Simulation summary

* TiNbSiGe (#25): r2SCAN-L cell volume (4 atoms) 63.89 Å³
* K2TiF6 (#164): PET-OMat-S (machine-learned potential) cell volume 140.1 Å³, number of formula units Z 1, volume per atom 15.56 Å³
* MnCo4Al3 (#229): r2SCAN+rVV10 cell volume (Z = 2) 179.7 Å³
* Ti2InN MAX phase: r2SCAN cell volume 114.5 Å³, number of formula units Z 2, volume per atom 14.31 Å³
* MnCoSn4 (#87): r2SCAN cell volume 485.3 Å³, number of formula units Z 4, volume per atom 20.22 Å³
* CeNi2F8 (#12): r2SCAN+U cell volume 231.2 Å³, number of formula units Z 2, volume per atom 10.51 Å³
* MnCoB2 (I-4m2): PET-OMat-S (machine-learned potential) cell volume 128.4 Å³, number of formula units Z 4
* Ag2SiF6 (#12): r2SCAN cell volume 468.0 Å³, number of formula units Z 4
* Al8P5As3 (#6): LDA cell volume 333.5 Å³, number of formula units Z 1
* SiSSe (#65): rev-vdW-DF2 cell volume (12 atoms) 295.6 Å³
* Ba3SnO (#74): r2SCAN+rVV10 cell volume (Z = 4) 642.8 Å³
* NiRuRh6 (#123): r2SCAN cell volume 107.0 Å³, number of formula units Z 1
* YScO2(O2) (Cm): r2SCAN cell volume (12 atoms) 140.6 Å³
* Ca3PdGe3 (C2/m): r2SCAN+rVV10 cell volume 624.7 Å³, number of atoms in the cell 28
* CaMgO4 (P21/c): PBEsol cell volume 132.3 Å³, number of atoms in the cell 12
* KMg4Sb3 (#123): PBEsol cell volume 239.8 Å³, number of atoms in the cell 8